Simulation summary

At the r2SCAN+rVV10 level, hexagonal FrMgBr<sub>3</sub> (P6<sub>3</sub>/mmc) shows an energy above hull of 0.0 meV/atom, a density of 4.95 g/cm³ and a formation energy with spin-orbit coupling of -1.884 eV/atom.